Computed values

[r2SCAN+D3(BJ)] Hf2S5SnTe (space group No. 1): volume of the unit cell (9 atoms) = 223.7 Å³
[DFT (PBEsol)] NbSi4C3Ge2 (space group P3m1): cell volume (Z = 1) = 137.1 Å³
[r2SCAN+rVV10] Cl3TlV (space group No. 194): unit cell volume (Z = 2) = 240.3 Å³
[DFT (PBEsol)] Mn2NbV3 (space group No. 123): unit cell volume = 76.56 Å³, number of atoms in the cell = 6
[DFT-LDA] MnNi (space group No. 166) (remark: doubtful): volume of the unit cell (hexagonal axes, 6 atoms) = 60.04 Å³, volume per atom = 10.01 Å³
[r2SCAN+rVV10] K2O3Zr (space group No. 62): unit cell volume (Z = 4) = 419.8 Å³
[DFT-LDA] Cu3S5Zn2 (space group No. 139): unit cell volume (Z = 2) = 287.8 Å³
[DFT (PBEsol)] InLaN (space group No. 129): unit cell volume (6 atoms) = 149.1 Å³
[r2SCAN meta-GGA] In3Pt12V (space group No. 123): unit cell volume = 252.8 Å³, number of formula units Z = 1
[MEAM (force field)] Fe5Mn3 (space group No. 35): unit cell volume (Z = 2) = 191.2 Å³, volume per atom = 11.95 Å³
[r2SCAN meta-GGA] monoclinic NaS2Sb: unit cell volume = 389.6 Å³, number of formula units Z = 4
[DFT (PBEsol)] AgBa2 (space group No. 164): unit cell volume (Z = 1) = 146.0 Å³
[SevenNet-l3i5 (machine-learned potential)] RuSi (space group No. 14): unit cell volume (Z = 4) = 106.0 Å³
[PET-OMat-S (machine-learned potential)] Al3Pt4Ti (space group No. 123): unit cell volume (Z = 1) = 120.3 Å³
[DFT (PBE)] CsKClI (space group R3m): cell volume V (hexagonal axes) = 541.8 Å³, number of atoms in the cell = 12, volume per atom = 45.15 Å³
[PET-MAD-S 1.6 (machine-learned potential)] AgAu2Zn (space group No. 123): unit-cell volume (Z = 1) = 66.71 Å³
[DFT (PBEsol)] Sb3SiZr2 (space group No. 11): conventional cell volume = 260.6 Å³, number of atoms in the cell = 12
[MACE-MPA-0 (machine-learned potential)] HfO4Zr (space group No. 4): conventional cell volume (12 atoms) = 144.4 Å³
[SCAN] BaIr3Al4 (space group P4/mmm): cell volume V = 147.5 Å³, number of atoms in the cell = 8
[DFT (PBEsol)] GaInMg4Rh6 (space group No. 139): unit cell volume = 352.7 Å³, number of atoms in the cell = 24, volume per atom = 14.70 Å³
[r2SCAN+rVV10] HfSSe (space group No. 186): conventional cell volume (Z = 2) = 143.9 Å³
[DFT-LDA] ISbSi (space group No. 156): volume of the conventional unit cell = 82.34 Å³, number of formula units Z = 1
[AM05] H6MgNaRh (space group No. 216): unit cell volume (36 atoms) = 312.3 Å³, volume per atom = 8.674 Å³
[DFT (PBEsol)] Mg2NiZn (space group Fm-3m): cell volume V (Z = 4) = 242.3 Å³, volume per atom = 15.14 Å³